{"compound": "orthorhombic As2 Cs1 In1 Rb2", "space_group": "Ibam, #72", "method": "r²SCAN+rVV10", "calculated band gap Eg [eV]": 0.7}
{"compound": "K2B12H12", "space_group": "Fm-3", "method": "HSE", "calculated band gap Eg [eV]": 6.8}
{"compound": "Cs3TaTe2Po2", "space_group": "Fmm2", "method": "revM06", "calculated band gap Eg [eV]": 3.5}
{"compound": "orthorhombic Ca1 Lu2 O4", "space_group": "Pnma, #62", "method": "DD-r²SCANH with spin-orbit coupling", "calculated band gap Eg [eV]": 6.4}
{"compound": "monoclinic Hf1 O7 Si2 Sn1", "space_group": "C2, #5", "method": "DD-RSH-CAM", "calculated band gap Eg [eV]": 5.3}
{"compound": "trigonal Bi1 Cs1 O6 Te1", "space_group": "P312, #149", "method": "HSE", "calculated band gap Eg [eV]": 3.0}
{"compound": "tetragonal ordered Zr0.5Ti0.5Pd7", "space_group": "P4/mmm, #123", "method": "r²SCAN", "calculated band gap Eg [eV]": 0.0}
{"compound": "In3 Ru1", "system": "film with its surfaces parallel to the (100) planes, film thickness ~10 Å", "method": "HSE", "calculated band gap Eg [eV]": 0.0}
{"compound": "trigonal Al2 In1 N2 Sb1", "space_group": "P3m1, #156", "method": "HSE", "calculated band gap Eg [eV]": 0.0}
{"compound": "orthorhombic N4 Nb2 Ta1 V1", "space_group": "Pmm2, #25", "method": "LAK", "calculated band gap Eg [eV]": 0.0}
{"compound": "TlLa3O6", "space_group": "Cmc21", "method": "HSE", "calculated band gap Eg [eV]": 3.3}
{"compound": "Zr4CoPd", "space_group": "P4/mcc", "method": "HSE", "calculated band gap Eg [eV]": 0.0}
{"compound": "Cd0.875Cr0.125Se", "space_group": "P63mc, #186", "system": "random-alloy phase", "method": "HSE", "calculated band gap Eg [eV]": 1.1}
{"compound": "Pb3S2Se", "space_group": "P21/m", "system": "(010) surface, 8.4 Å film", "method": "HSE", "calculated band gap Eg [eV]": 2.0}
{"compound": "trigonal C1 F2 Y2 (11-20) surface", "space_group": "P-3m1, #164", "system": "film thickness 7.3 Å", "method": "HSE", "calculated band gap Eg [eV]": 1.8}
{"compound": "rhombohedral ordered CaHf0.5Ti0.5O3", "space_group": "R-3, #148", "method": "HSE", "calculated band gap Eg [eV]": 5.3}
{"compound": "orthorhombic ordered Mg0.5Zn0.5InSn", "space_group": "Ibam, #72", "method": "GGA-PBEsol", "calculated band gap Eg [eV]": 0.0}
{"compound": "triclinic Br4 S1 W1", "space_group": "P-1, #2", "system": "under 2 GPa pressure", "method": "mTASK", "calculated band gap Eg [eV]": 1.9}
{"compound": "SiTe", "space_group": "Cmc21", "method": "HLE17", "calculated band gap Eg [eV]": 0.6, "experimental value": "SiTe (amorphous): optical gap = 1.24 eV (mobility edge to mobility edge transition, pump-probe reflectivity)"}
{"compound": "tetragonal ordered KMg0.5Cd0.5P", "space_group": "P-4m2, #115", "method": "GW (G0W0@r²SCAN)", "calculated band gap Eg [eV]": 1.9}
{"compound": "RbNa2HgF8", "space_group": "P-1", "method": "HSE", "calculated band gap Eg [eV]": 2.7}
{"compound": "MnIn2Cr2S6", "space_group": "C2/m", "method": "HSE", "calculated band gap Eg [eV]": 0.0}
{"compound": "CaCdSe2", "space_group": "P4/mmm", "system": "on the lattice of CaMgSe2", "method": "HSE", "remark": "doubtful", "calculated band gap Eg [eV]": 0.4}
{"compound": "hexagonal ordered Ti2Ge0.5Si0.5C", "space_group": "P-6m2, #187", "method": "HISS", "calculated band gap Eg [eV]": 0.0}
{"compound": "monoclinic Ca1 Se4 Zn3", "space_group": "Pm, #6", "method": "evGW@r²SCAN", "calculated band gap Eg [eV]": 3.0}
{"compound": "C14 ZrFe2", "method": "HSE", "calculated band gap Eg [eV]": 0.0}
{"compound": "Rb8Al8O15(O2)", "space_group": "P1", "method": "r²SCAN", "calculated band gap Eg [eV]": 4.6}
{"compound": "tetragonal Ir1 La2 Pt3 Si4", "space_group": "P-4m2, #115", "method": "r²SCAN", "calculated band gap Eg [eV]": 0.0}
{"compound": "orthorhombic Al1 Cu3", "space_group": "Pmm2, #25", "method": "HSE", "calculated band gap Eg [eV]": 0.0}
{"compound": "tetragonal Ag1 As1 Li2 S4", "space_group": "I-42m, #121", "method": "HSE", "calculated band gap Eg [eV]": 2.5}
{"compound": "tetragonal Ag1 Ba1 Bi2", "space_group": "P4/nmm, #129", "method": "r²SCAN+rVV10", "calculated band gap Eg [eV]": 0.0}
{"compound": "monoclinic ordered BiInS0.5Te2.5", "space_group": "P2/m, #10", "method": "HSE12s", "calculated band gap Eg [eV]": 0.0}